Calculated properties

TaAu in P4/nmm | r²SCAN | average Bader charge of Ta 0.57 e | average Bader charge of Au -0.57 e
Ba2Zn(BO3)2 in C2/m | r²SCAN | Bader volume averaged over Ba sites 21.7 Å³ | Bader volume averaged over Zn sites 9.1 Å³ | Bader volume averaged over B sites 1.6 Å³ | Bader volume averaged over O sites 13.9 Å³
YVO₄ (100)/NbO₂ (100) | r2SCAN+rVV10 | ideal work of separation (W_sep) 0.823 J/m2 | shortest nearest-neighbour distance across the interface 2.05 angstrom | interfacial dipole 0.910 eV
Hf₃Rh₄ in R3̄, #148 | r²SCAN | computed band gap 0.00 eV